At the r2SCAN+U and HSE06 level, monoclinic Cr(BF4)2 (space group C2/c, #15) shows an electronic dielectric constant of 1.87, a lattice contribution to the static dielectric constant of 2.18, an index of refraction (n) of 1.37, an optical anisotropy Δn of 0.032, a reflectance in the transparent region below the gap of 0.024 and an optical polarizability of 7.18 Å³ per formula unit.
According to HSE06, a substitutional zinc impurity at the copper site (Zn_Cu) in cubic Ti2CoCu (space group Fm-3m, #225) (1 in 8) has a DOS near EF (about ±0.4 eV) of 0.637 states/eV per atom.
According to r2SCAN+rVV10, monoclinic Y4RhTe2S (space group P2/m, #10) has a Te 5p orbital occupancy per atom of 4.6, an occupied Te 5p band center relative to the Fermi level of -3.83 eV, a S 3p orbital occupancy per atom of 4.7 and an occupied S 3p band center relative to the Fermi level of -5.11 eV.
At the HSE06 level, Pb3SeTe2 (space group Cmmm) (at 6 GPa) shows a DOS near EF (about ±0.2 eV) of 0.322 states/eV per atom.
According to r²SCAN, hexagonal MgMoN2 (space group P6_3/mmc, #194) (+2% uniaxial strain along [0001], other dimensions held) has a frequency of the lowest Γ-point optical mode (negative values denote imaginary frequencies) of 115.8 cm⁻¹, an average high-frequency dielectric constant of 11.07 and a n_avg (long-wavelength limit, mean over directions) of 3.327.
According to r2SCAN+rVV10, Y2Fe (space group I4/mmm) has an ε1 at 633 nm of -2.7 and an imaginary part of the relative permittivity at 633 nm of 16.
At the r²SCAN level, Cu2Al2Se3S (space group C2) shows an electron Fröhlich parameter αe of 0.256, a polaron binding energy E_pol (electron) of 11 meV, an effective mass of the electron polaron of 0.19 m₀, a Fröhlich coupling constant α for holes of 0.537, a hole polaron binding energy of 24 meV and a mean longitudinal optical phonon energy of 44 meV.
At the r2SCAN+rVV10 level, monoclinic SnSbSe3 (space group P2_1/m, #11) shows a 1D u_rms(Sn) at 0 K of 0.044 Å, a 1D u_rms(Sb) at 0 K of 0.043 Å and a 1D u_rms(Se) at 0 K of 0.048 Å.
At the r²SCAN level, Sc5Mg (space group P4/mmm) shows a Sc-3d N(EF) per eV per Sc atom of 0.60.
According to r²SCAN, hexagonal La3RhPd2In3 (space group P-62m, #189) has a Vzz(La) of 5.95 ×10²¹ V/m², a ηQ(La) of 0.17, a magnitude of CQ(La) of 29.7 MHz, a La NQR frequency ν_NQR (highest line) of 6.34 MHz, a Vzz(Rh) of 1.84 ×10²¹ V/m² and a ηQ(Rh) of 0.00.
At the r²SCAN level, orthorhombic TiGaAl4 (space group Cmc2_1, #36) shows an unscreened Drude plasma energy of 3.89 eV, a minimum Drude plasma frequency over polarization directions of 3.40 eV, a first (lowest) plasmon energy of 16.20 eV, a plasmonic FOM (−Re ε/Im ε) at 633 nm of 0.06, a solar-weighted absorptance of an optically thick sample of 33 % and a visible transmittance T_vis at a film thickness of 10 nm of 12 %.
At the LDA level, Ga3AlP4 (space group Pmm2) (on the lattice of Ga3AlAs4) shows a theoretical band-gap energy of 1.02 eV.
At the PET-OMat-S (machine-learned potential) level, cubic CaZn (space group Pm-3m, #221) shows an average volume per atom of 25.1 A^3/atom.
According to r²SCAN, cubic HfTaMnFe (space group F-43m, #216) has a density of states at the Fermi energy including spin-orbit interaction of 0.13 per eV per atom and a cohesion energy calculated with SO coupling of 5.43 eV per atom.
At the r2SCAN+U level, monoclinic KTi(SO4)2·H2O (space group P2_1/m, #11) shows a minimum H–O interatomic distance of 0.97 Å, a minimum S–O interatomic distance of 1.45 Å, a minimum Ti–O interatomic distance of 2.01 Å and a minimum K–O interatomic distance of 2.74 Å.
According to r2SCAN+rVV10 with HSE06 band edges, the BaF2(111)/GeSb2Te4(0001) heterojunction has a band offset VBM(BaF2) − VBM(GeSb2Te4) of -4.41 eV.
At the r2SCAN+rVV10 level, monoclinic Tl3Mg2PaTe6 (space group C2/m, #12) shows an average partial charge on thallium by Bader partitioning of 0.48 e, an average partial charge on magnesium by Bader partitioning of 1.64 e, an average partial charge on protactinium by Bader partitioning of 1.91 e and an average partial charge on tellurium by Bader partitioning of -1.10 e.
At the r²SCAN level, rhombohedral MgZrO3 (space group R-3, #148) shows an average on-site force constant of Mg of 139 N/m, an average on-site force constant of Zr of 407 N/m and an average on-site force constant of O of 199 N/m.
At the r2SCAN+rVV10 shifted to the HSE06 gap level, KAu3TiSe4 (space group P-43m) shows an absorption coefficient at 589 nm from direct transitions of 6.1 per μm and a photovoltaic efficiency limit of a 0.5 μm film from direct optical transitions of 12.4 %.
According to HSE06, orthorhombic Eu2Rh4AsP3 (space group Amm2, #38) (remark: doubtful: the cell isn't fully relaxed) has a net spin moment of 1.49 Bohr magnetons per atom.
According to r²SCAN, cubic YWF6 (space group Fm-3m, #225) (+1% biaxial strain in the (001) plane, other dimensions held) has an average nearest-neighbour interatomic distance of 2.068 Å, a shortest Y–X distance (X in the first shell) of 2.174 Å and a maximum first-shell Y–neighbour separation r_max of 2.197 Å.
According to r2SCAN+rVV10, Zr2Te3 (space group C2/m) has an ε″ (interband, 3 eV) of 7.8 and an ε″ (interband, 5 eV) of 9.6.
At the r2SCAN+rVV10 level, trigonal CsPa3O2N4 (space group P-3m1, #164) shows a bulk modulus K of 134 GPa.
At the HSE06 + spin-orbit coupling level, holes in the valence band of monoclinic Hf3SnO8 (space group P2, #3) shows a max. power factor/τ (T = 300 K) of 20 ×10¹⁰ W/(m K² s), a max. power factor/τ (T = 600 K) of 32 ×10¹⁰ W/(m K² s) and a max. power factor/τ (T = 900 K) of 35 ×10¹⁰ W/(m K² s).
According to PBEsol, monoclinic Na3Ag2AuF6 (space group C2/m, #12) (+1.6% biaxial strain in the (001) plane, other dimensions held) has a frequency of the lowest Γ-point optical mode (negative values denote imaginary frequencies) of 17.94 cm⁻¹, an average high-frequency dielectric constant of 3.393 and a n_avg (long-wavelength limit, mean over directions) of 1.842.
According to r²SCAN, orthorhombic Ca(HF2)2 (space group Fddd, #70) has a ΔE_hull of 0.0 meV/atom and a density of 2.66 g/cm^3. Experiment gives Ca(HF2)2 (phase not stated) a density of 2.613 g/cm³.
At the r²SCAN level, the (112) surface of Ni2W(CN)8 (space group I4/mcm) (ending in C2N2 over Ni2W2, from the bulk band edges) shows a valence band maximum below the vacuum level of 4.93 eV.
At the r2SCAN+rVV10 level, monoclinic NaAg2RuBr8 (space group P2/m, #10) shows a density of states at the Fermi level of 0.47 per eV per atom.
At the r²SCAN level, cubic V6NiSb (space group Pm-3, #200) shows a bare plasma frequency ωpl of 2.94 eV, a Fermi-surface rms average of vF of 2.42 ×10⁵ m/s, an interconnect figure of merit ρλ of 14.6 ×10⁻¹⁶ Ω m² and a current spin polarisation P of -33 %.
According to r2SCAN+rVV10, a (2 0 -1)-oriented monoclinic Ag2HfTe3 surface (space group C2/m, #12) (Te-terminated, with Te and HfTe beneath) has a surface energy of 0.28 J m⁻².
At the r2SCAN + spin-orbit coupling level, electrons in Li3In2(PO4)3 (space group R-3) shows a thermopower S with 1e+18 carriers/cm³ at room temperature of -421 μV/K, a thermopower S with 1e+19 carriers/cm³ at room temperature of -229 μV/K and a thermopower S with 1e+20 carriers/cm³ at room temperature of -77 μV/K.
At the anisotropic Eliashberg theory in r2SCAN level, rhombohedral Y4NiS3 (space group R-3m, #166) (spin-orbit: if heavy) shows a superconducting transition temperature from anisotropic Eliashberg theory in r2SCAN, including any correction for spin-orbit coupling of 4.1 K.